Computed values

formula, space group, theory, result
Pd3Ge, No. 63, r2SCAN meta-GGA, G-modulus 39.9 GPa; tensile modulus 111 GPa; transverse contraction ratio 0.39; mass density 10.9 g/cc; bulk modulus under hydrostatic loading 157 GPa; elastic anisotropy (universal index) 1.8
Ba2AgAu3Ga4, No. 115, r2SCAN meta-GGA, G-modulus 18.1 GPa; tensile modulus 49.7 GPa; transverse contraction ratio 0.38; mass density 9.08 g/cc; bulk modulus under hydrostatic loading 66.6 GPa; elastic anisotropy (universal index) 1.7
Sr3Ga4Ge2, No. 12, r2SCAN meta-GGA, G-modulus 42.2 GPa; tensile modulus 99.1 GPa; transverse contraction ratio 0.17; mass density 5.06 g/cc; bulk modulus under hydrostatic loading 49.0 GPa; elastic anisotropy (universal index) 0.27
ScV3O9, C2/c, r2SCAN+U, G-modulus 24 GPa; tensile modulus 57 GPa
PdAuF5, No. 2, r2SCAN meta-GGA, G-modulus 17.6 GPa; tensile modulus 45.5 GPa; transverse contraction ratio 0.29; mass density 6.26 g/cc; bulk modulus under hydrostatic loading 31.1 GPa; elastic anisotropy (universal index) 6.6
Nb5Cr4Ru, No. 123, r2SCAN meta-GGA, G-modulus 64.5 GPa; tensile modulus 175 GPa; transverse contraction ratio 0.35; mass density 8.54 g/cc; bulk modulus under hydrostatic loading 199 GPa; elastic anisotropy (universal index) 1.6
SrPt2B2C, No. 139, r2SCAN meta-GGA, G-modulus 76.7 GPa; tensile modulus 201 GPa; transverse contraction ratio 0.31; mass density 10.5 g/cc; bulk modulus under hydrostatic loading 179 GPa; elastic anisotropy (universal index) 0.75
CuC10O2N2H8S2, No. 2, r2SCAN+rVV10, G-modulus 6.3 GPa; tensile modulus 16.5 GPa; transverse contraction ratio 0.31; mass density 1.99 g/cc; bulk modulus under hydrostatic loading 13.6 GPa; elastic anisotropy (universal index) 4.6
gadolinium iron borate, No. 155, r2SCAN+U, G-modulus 58.9 GPa; tensile modulus 159 GPa; transverse contraction ratio 0.35; mass density 4.62 g/cc; bulk modulus under hydrostatic loading 172 GPa; elastic anisotropy (universal index) 1.7
Mn4Sb3As, No. 187, r2SCAN meta-GGA, G-modulus 32.6 GPa; tensile modulus 81.5 GPa; transverse contraction ratio 0.25; mass density 6.63 g/cc; bulk modulus under hydrostatic loading 52.7 GPa; elastic anisotropy (universal index) 0.47
K2MgP2S6, No. 14, r2SCAN+rVV10, G-modulus 6 GPa; tensile modulus 17 GPa
CrNiGe, No. 189, r2SCAN meta-GGA, G-modulus 74.8 GPa; tensile modulus 191 GPa; transverse contraction ratio 0.28; mass density 7.60 g/cc; bulk modulus under hydrostatic loading 142 GPa; elastic anisotropy (universal index) 0.12
VNi5Zn2, No. 139, r2SCAN meta-GGA, G-modulus 93.5 GPa; tensile modulus 243 GPa; transverse contraction ratio 0.30; mass density 8.79 g/cc; bulk modulus under hydrostatic loading 199 GPa; elastic anisotropy (universal index) 1.1
Y8CuTe4Se3, R-3m, r2SCAN+rVV10, G-modulus 37.5 GPa; tensile modulus 94.9 GPa; transverse contraction ratio 0.27; mass density 5.98 g/cc; bulk modulus under hydrostatic loading 67.6 GPa; elastic anisotropy (universal index) 1.4
LaY(BH4)6, No. 202, r2SCAN meta-GGA, G-modulus 15 GPa; tensile modulus 38 GPa
Cu3MnScHfO6, No. 182, r2SCAN+U, G-modulus 40 GPa; tensile modulus 110 GPa
LuCo2Si2, No. 139, r2SCAN meta-GGA, G-modulus 111 GPa; tensile modulus 272 GPa
Mg4Ir7As6, No. 229, r2SCAN meta-GGA, G-modulus 72 GPa; tensile modulus 190 GPa
HfZrIn2, Cmmm, r2SCAN meta-GGA, G-modulus 58.2 GPa; tensile modulus 147 GPa; transverse contraction ratio 0.26; mass density 9.58 g/cc; bulk modulus under hydrostatic loading 104 GPa; elastic anisotropy (universal index) 0.69
Ni2GeSi, No. 14, r2SCAN meta-GGA, G-modulus 76 GPa; tensile modulus 198 GPa
NaAg3TiTe4, No. 215, r2SCAN+rVV10, G-modulus 4 GPa; tensile modulus 12 GPa
beta-sodium aluminate, -, r2SCAN meta-GGA, G-modulus 47 GPa; tensile modulus 119 GPa
Ni4BP, No. 123, r2SCAN meta-GGA, G-modulus 76.2 GPa; tensile modulus 205 GPa; transverse contraction ratio 0.35; mass density 7.29 g/cc; bulk modulus under hydrostatic loading 222 GPa; elastic anisotropy (universal index) 0.53
CaY3, No. 187, r2SCAN meta-GGA, G-modulus 21 GPa; tensile modulus 51 GPa
NiRhTeO6, P42nm, r2SCAN meta-GGA, G-modulus 100 GPa; tensile modulus 260 GPa
Ca4ScTe5, I4/mmm, r2SCAN+rVV10, G-modulus 29.6 GPa; tensile modulus 73.0 GPa; transverse contraction ratio 0.23; mass density 4.62 g/cc; bulk modulus under hydrostatic loading 45.6 GPa; elastic anisotropy (universal index) 0.83
LiAg2VS4, No. 31, r2SCAN meta-GGA, G-modulus 11 GPa; tensile modulus 30 GPa
NaEuNb2O6, No. 225, r2SCAN meta-GGA, G-modulus 99 GPa; tensile modulus 254 GPa
Sc2MgPd4Al, No. 166, r2SCAN meta-GGA, G-modulus 40.0 GPa; tensile modulus 108 GPa; transverse contraction ratio 0.36; mass density 7.18 g/cc; bulk modulus under hydrostatic loading 125 GPa; elastic anisotropy (universal index) 0.66
Eu2MgH6, No. 164, r2SCAN meta-GGA, G-modulus 43.0 GPa; tensile modulus 101 GPa; transverse contraction ratio 0.18; mass density 5.44 g/cc; bulk modulus under hydrostatic loading 52.0 GPa; elastic anisotropy (universal index) 0.13
half-Heusler TaCoSn, No. 216, DFT (PBEsol), G-modulus 93 GPa; tensile modulus 239 GPa
YTa2N4, No. 63, r2SCAN meta-GGA, G-modulus 165 GPa; tensile modulus 410 GPa; transverse contraction ratio 0.24; mass density 10.3 g/cc; bulk modulus under hydrostatic loading 267 GPa; elastic anisotropy (universal index) 0.13